Computed values

Calculations on NbP2Si2Ta (#6) with PBEsol (remark: doubtful: the cell's symmetry or starting geometry may have kept it from a lower structure) yield a unit cell volume of 194.9 Å³, a number of formula units Z of 2 and a volume per atom of 16.24 Å³.